First-principles data

Calculations on Mg4NiZn3 [P4/mmm] with r²SCAN yield an energy above hull of 104 meV/atom, a cohesive energy of 2.07 eV/atom, a states at Fermi level of 0.33 per eV per atom, an unenhanced Sommerfeld coefficient of 6.32 mJ/(mol K²) and a density of 4.47 g/cm³.
With r2SCAN+U, we obtain for RbCe2Br8 [P-1] an energy above hull of 49 meV/atom, a states at Fermi level of 0.85 per eV per atom, an unenhanced Sommerfeld coefficient of 22.1 mJ/(mol K²) and a density of 3.94 g/cm³.
With r²SCAN, we obtain for B3AsO6 [C2] an isochoric heat capacity (50 K) of 21 J/(mol K), an isochoric heat capacity (100 K) of 51 J/(mol K), an isochoric heat capacity (200 K) of 100 J/(mol K), an isochoric heat capacity (298 K) of 137 J/(mol K), an isochoric heat capacity (600 K) of 200 J/(mol K) and an isochoric heat capacity (1000 K) of 228 J/(mol K).
With r²SCAN, we obtain for HoNiGa4 intermetallic [Cmcm] an energy above hull of 0.0 meV/atom, a states at Fermi level of 0.29 per eV per atom, an unenhanced Sommerfeld coefficient of 4.08 mJ/(mol K²) and a density of 8.38 g/cm³.
Calculations on CaY2ZrO6 [R3] with r²SCAN yield an isochoric heat capacity (50 K) of 24 J/(mol K), an isochoric heat capacity (100 K) of 79 J/(mol K), an isochoric heat capacity (200 K) of 161 J/(mol K), an isochoric heat capacity (298 K) of 200 J/(mol K), an isochoric heat capacity (600 K) of 235 J/(mol K) and an isochoric heat capacity (1000 K) of 244 J/(mol K).
Calculations on Ni5Co2SiGe3 [P3m1] (+3.6% shear strain between [1-100] and [11-20]) with PBEsol+DMFT yield an electronic heat capacity coefficient γ of 18.35 mJ/(mol K²).
With r²SCAN, we obtain for Mn4GaSiC2 [P-6m2] an energy above hull of 82 meV/atom, a cohesive energy of 4.59 eV/atom, a states at Fermi level of 0.44 per eV per atom, an unenhanced Sommerfeld coefficient of 8.32 mJ/(mol K²) and a density of 6.54 g/cm³.
With ab initio molecular dynamics (r2SCAN, at a learned potential's melting point), we obtain for PrRhIn intermetallic [P-62m] a heat of fusion by ab initio dynamics of 69.3 kJ/mol, a change of volume on melting of 7.5 %, a volume of the crystal at the calculated melting point, by ab initio dynamics of 24.14 Å³ per atom, a density of the melt at the calculated melting point, by ab initio dynamics of 7.65 g/cm³, a mean diffusion coefficient of the melt's atoms at the calculated melting point, by ab initio dynamics of 1.4 10⁻⁵ cm²/s and a density of states at the Fermi level of the melt at the calculated melting point, by ab initio dynamics of 0.64 per eV and atom.
Calculations on CsCl-type TiRu with PBEsol+DMFT yield an electronic heat capacity coefficient γ of 1.314 mJ/(mol K²).
Calculations on CoCuAl [I4mm] (-0.75% uniaxial strain along [100]) with PBEsol+DMFT yield an electronic heat capacity coefficient γ of 4.125 mJ/(mol K²).
With r2SCAN+rVV10, we obtain for Sb4Te3 [R-3m] a specific heat at 300 K of 0.200 J/(g K) and an electrons part of heat capacity of 0.7 J/(mol K).
With PBEsol+DMFT, we obtain for MgCo2AsP [I4mm] an electronic heat capacity coefficient γ of 9.200 mJ/(mol K²).